Computed values

Formula & Symmetry & Method & E(VB) − E(VB−1) [eV] \\
\hline
C8H18Cl6N10P6 & P-1 & r2SCAN+rVV10 & 0.00 \\
cubic MgRb6Cl8 & Fm-3m & r2SCAN+rVV10 & 0.00 \\
orthorhombic calcium gallate & Ama2 & r2SCAN & 0.32 \\
KNd(SO4)2·H2O & P21/c & r2SCAN & 0.00 \\
hexagonal Mo3Te4Se2 & P-6m2 & r2SCAN+rVV10 & 0.03 \\
orthorhombic Ge5Te4S & Imm2 & r2SCAN+rVV10 & 0.27 \\
orthorhombic Li2AsHS4 & Pmn21 & r2SCAN & 0.20 \\
orthorhombic CaKP3O9 & Pnma & r2SCAN & 0.00 \\
calcium oxide & - & r2SCAN & 0.00 \\
rhombohedral Au3KRb2As2 & R-3m & r2SCAN+rVV10 & 0.13 \\
C12H16AgBF4N4O2 & P-4 & r2SCAN+rVV10 & 0.00 \\
AgBi2O3F & P21/m & r2SCAN+rVV10 & 0.91 \\